At the HSE level, an Ag interstitial in glassy Si3N4 (mean value for the sites sampled) (remark: this method failed its lab check in oxides; a learned potential made the glass) shows a defect U_eff, charge state 0 of -0.64 eV.
According to HSE, a C interstitial in glassy O-La (40 at.% La, balance O) (mean value for the sites sampled) (remark: this method failed its lab check; a learned potential made the glass) has a defect U_eff, charge state -3 of 0.12 eV.